First-principles data

* SrZn2As2O8 [P2_1/c], oxygen vacancy, Wyckoff 4e, x = 0.06, y = 0.63, z = 0.62: r2SCAN with HSE06 band edges (remark: further charges may be stable) E_ZPL (electron capture, initial charge +2) 2.88 eV, classical electron capture barrier ΔEb (initial charge +2) 0.05 eV
* ZrS3 [P2_1/m], zirconium vacancy: r2SCAN+rVV10 with HSE06 band edges (remark: further charges may be stable) E_ZPL (electron capture, initial charge 0) 1.06 eV, classical electron capture barrier ΔEb (initial charge 0) 0.01 eV
* WZn3N4 [Pmn2_1], nitrogen-on-zinc antisite, at (0.25, 0.33, 0.5) on the 4b Wyckoff position: r2SCAN with HSE06 band edges E_ZPL (electron capture, initial charge 0) 2.26 eV, reorganisation energy λ for electron capture by a centre of charge 0 0.58 eV, mean phonon energy of the q → q − 1 electron-capture transition with q = 0 75 meV, lower-bound Huang-Rhys factor for capture of an electron by the defect with charge 0 7.7, classical electron capture barrier ΔEb (initial charge 0) 1.21 eV, vertical emission energy for radiative electron capture by the 0 state 1.68 eV
* ThNI [P4/nmm], nitrogen vacancy: r2SCAN+rVV10 with HSE06 band edges (remark: further charges may be stable) zero-phonon line for hole capture in charge state +1 2.01 eV, relaxation energy for hole capture in charge state +1 0.44 eV, avg. phonon energy (h⁺ capture at q = +1) 46 meV, HR factor S, lower limit (h⁺ capture, charge state +1) 9.6, classical hole capture barrier from the configuration coordinate diagram (initial charge +1) 1.39 eV, emission peak energy for radiative hole capture in charge state +1 1.57 eV
* B-Ta2O5 [C2/c], hydrogen at the oxygen position, crystallographic site 8f, atomic coordinates (0.11, 0.45, 0.97): r2SCAN with HSE06 band edges (remark: further charges may be stable) zero-phonon line for hole capture in charge state 0 4.15 eV, relaxation energy for hole capture in charge state 0 0.69 eV, avg. phonon energy (h⁺ capture at q = 0) 82 meV, HR factor S, lower limit (h⁺ capture, charge state 0) 8.4, classical hole capture barrier from the configuration coordinate diagram (initial charge 0) 4.35 eV, emission peak energy for radiative hole capture in charge state 0 3.46 eV
* HfSe3 [P2_1/m], hydrogen interstitial defect: r2SCAN+rVV10 with HSE06 band edges zero-phonon line for hole capture in charge state 0 0.56 eV, relaxation energy for hole capture in charge state 0 0.38 eV
* hafnon (HfSiO4), aluminum interstitial defect: r2SCAN with HSE06 band edges zero-phonon line for hole capture in charge state 0 6.20 eV, avg. phonon energy (h⁺ capture at q = 0) 74 meV, emission peak energy for radiative hole capture in charge state 0 5.18 eV
* brannerite-type V2ZnO6, molybdenum at the vanadium position: r2SCAN with HSE06 band edges (remark: further charges may be stable) zero-phonon line for hole capture in charge state 0 3.19 eV, relaxation energy for hole capture in charge state 0 0.66 eV, avg. phonon energy (h⁺ capture at q = 0) 73 meV, HR factor S, lower limit (h⁺ capture, charge state 0) 9.0, classical hole capture barrier from the configuration coordinate diagram (initial charge 0) 2.42 eV, emission peak energy for radiative hole capture in charge state 0 2.53 eV